Simulation summary

| compound | space group | functional | result |
|---|---|---|---|
| Zr2Sc4YCsN8 | R-3m | r2SCAN, harmonic | frequency of the lowest-lying optic mode at the Brillouin-zone centre (r²SCAN, imaginary taken as negative) 45 cm^-1; highest Γ-point phonon frequency without LO-TO splitting (r2SCAN) 632 cm^-1; max. imag. phonon freq. (r2SCAN, listed as negative, 0 if none) 0 cm^-1; highest frequency in the r²SCAN phonon dispersion 651 cm^-1; centre of gravity of the r²SCAN vibrational density of states 340 cm^-1; upper-to-lower edge frequency ratio of the lowest phonon band gap (r2SCAN, 1 if no gap) 1 |
| Sr2PF | Pmmn | r2SCAN, harmonic | frequency of the lowest-lying optic mode at the Brillouin-zone centre (r²SCAN, imaginary taken as negative) 61 cm^-1; highest Γ-point phonon frequency without LO-TO splitting (r2SCAN) 295 cm^-1; lowest r2SCAN phonon frequency at zone-boundary points q = G/2 (negative if imaginary) 36 cm^-1; max. imag. phonon freq. (r2SCAN, listed as negative, 0 if none) 0 cm^-1; highest frequency in the r²SCAN phonon dispersion 317 cm^-1; centre of gravity of the r²SCAN vibrational density of states 166 cm^-1 |
| Al2Os2RuGe3 | P-4n2 | r2SCAN, harmonic | frequency of the lowest-lying optic mode at the Brillouin-zone centre (r²SCAN, imaginary taken as negative) 15 cm^-1; highest Γ-point phonon frequency without LO-TO splitting (r2SCAN) 459 cm^-1; lowest r2SCAN phonon frequency at zone-boundary points q = G/2 (negative if imaginary) 32 cm^-1; max. imag. phonon freq. (r2SCAN, listed as negative, 0 if none) 0 cm^-1; highest frequency in the r²SCAN phonon dispersion 459 cm^-1; centre of gravity of the r²SCAN vibrational density of states 213 cm^-1 |
| Ga2CuAgTe2S2 | C2 | r2SCAN+rVV10, harmonic | frequency of the lowest-lying optic mode at the Brillouin-zone centre (r²SCAN, imaginary taken as negative) 29 cm^-1; highest Γ-point phonon frequency without LO-TO splitting (r2SCAN) 322 cm^-1; lowest r2SCAN phonon frequency at zone-boundary points q = G/2 (negative if imaginary) 30 cm^-1; max. imag. phonon freq. (r2SCAN, listed as negative, 0 if none) 0 cm^-1; highest frequency in the r²SCAN phonon dispersion 338 cm^-1; centre of gravity of the r²SCAN vibrational density of states 159 cm^-1 |
| AgTaF6 (silver hexafluorotantalate) | P4_2/mcm | r2SCAN, harmonic | frequency of the lowest-lying optic mode at the Brillouin-zone centre (r²SCAN, imaginary taken as negative) -32 cm^-1; highest Γ-point phonon frequency without LO-TO splitting (r2SCAN) 691 cm^-1; lowest r2SCAN phonon frequency at zone-boundary points q = G/2 (negative if imaginary) -41 cm^-1; max. imag. phonon freq. (r2SCAN, listed as negative, 0 if none) -41 cm^-1; highest frequency in the r²SCAN phonon dispersion 691 cm^-1 |
| Li2CsBS3 | Pnma | r2SCAN+rVV10, harmonic | frequency of the lowest-lying optic mode at the Brillouin-zone centre (r²SCAN, imaginary taken as negative) 34 cm^-1; highest Γ-point phonon frequency without LO-TO splitting (r2SCAN) 878 cm^-1; lowest r2SCAN phonon frequency at zone-boundary points q = G/2 (negative if imaginary) 30 cm^-1; max. imag. phonon freq. (r2SCAN, listed as negative, 0 if none) 0 cm^-1; highest frequency in the r²SCAN phonon dispersion 902 cm^-1; centre of gravity of the r²SCAN vibrational density of states 294 cm^-1 |